Ta2V2GeSi7 (space group Imm2) / DFT (r2SCAN) / unit-cell volume 332.7 Å³ / number of atoms in the cell 24
Bi12ScO20 (space group I23) / DFT (r2SCAN) / unit cell volume 1053 Å³ / number of atoms in the cell 66
InAlPAs (space group R3m) / DFT (LDA) / unit cell volume (hexagonal axes, 12 atoms) 283.1 Å³
zinc metatitanate (space group Cmc21) / optB86b-vdW / unit cell volume 213.6 Å³ / number of atoms in the cell 20
Pd2AgSn (space group P4/mmm) / DFT-PBEsol / cell volume (8 atoms) 131.5 Å³
OsTe3 (space group Pnnm) / r²SCAN+rVV10 / unit cell volume 414.4 Å³ / number of formula units Z 4 / volume per atom 25.90 Å³
PtAsTe (space group Pmn21) / vdW-DF-cx / unit cell volume (Z = 2) 135.0 Å³
HgInPSe (space group Pmn21) / DFT (r2SCAN) / volume of the conventional unit cell (8 atoms) 218.8 Å³
AlI3Cl4 (space group Pmn21) / r²SCAN+rVV10 / volume of the unit cell (Z = 2) 559.4 Å³ / volume per atom 34.96 Å³
tin(II) oxide (space group F-43m) / DFT-PBEsol / conventional cell volume (8 atoms) 155.5 Å³ / volume per atom 19.44 Å³
CsKP3 (space group Fmmm) / HSEsol / unit cell volume 1221 Å³ / number of formula units Z 8 / volume per atom 30.53 Å³
iron monosulfide (space group P63/mmc) / HSEsol (remark: doubtful: a missing or small moment may come from starting with too little spin, or none) / volume of the conventional unit cell (Z = 2) 50.25 Å³ / volume per atom 12.56 Å³
TaWCu2Rh2 (space group Imm2) / DFT-PBEsol / volume of the unit cell (Z = 2) 165.9 Å³
CsNaO8BrCl (space group R3m) / hybrid DFT (HSE06) / volume of the unit cell (hexagonal axes) 608.5 Å³ / number of formula units Z 3
titanite-type CaGe2O5 (space group C2/c) / DFT (LDA) / volume of the unit cell 351.3 Å³ / number of formula units Z 4 / volume per atom 10.98 Å³
GaAlP2 (space group P3m1) / MACE-MPA-0 (machine-learned potential) / cell volume V 83.76 Å³ / number of formula units Z 1